{"formula": "MgSi4C4", "sg": "P-6m2", "xc": "r2SCAN", "formation energy [eV per atom]": -0.17}
{"formula": "Ga₂Ru₂YLa", "sg": "P3̄m1", "xc": "r2SCAN", "L* (CIELAB colour)": 84, "CIELAB a*": 0.00, "yellowness (b*)": 4, "chroma (C*ab)": 4}
{"formula": "Au₃Mg₂Y₃", "sg": "P6₃/mcm", "xc": "r2SCAN", "unscreened Drude plasma frequency ħω_p [eV]": 2.72, "lowest bare plasma energy over all polarisations [eV]": 2.65, "lowest plasmon excitation energy [eV]": 11.95, "plasmonic FOM (−Re ε/Im ε) at 633 nm": 0.55, "total solar absorptance of an opaque surface [%]": 39, "VLT (10 nm film) [%]": 33}
{"formula": "C₁₇H₁₅BF₂N₂O₂", "sg": "P1̄", "xc": "r2SCAN+rVV10", "average QTAIM charge of C [e]": 0.15, "average QTAIM charge of H [e]": 0.07, "average QTAIM charge of B [e]": 2.44, "average QTAIM charge of O [e]": -1.26, "average QTAIM charge of N [e]": -0.95, "average QTAIM charge of F [e]": -0.86}
{"formula": "PbCd₃O₆H₄F₂", "sg": "P2/m", "xc": "HSE06", "calculated band gap [eV]": 1.85}
{"formula": "V₇Sc₃C₈", "sg": "R3̄m", "xc": "r2SCAN", "bulk modulus B [GPa]": 221}
{"formula": "Ni₃Li", "sg": "Pm3̄m", "xc": "r2SCAN", "net magnetization [μB/atom]": 0.41}
{"formula": "Sn₄Pd₅Ag₃Zr₄", "sg": "P4̄3m", "xc": "r2SCAN", "V/N [Å³ per atom]": 18.5}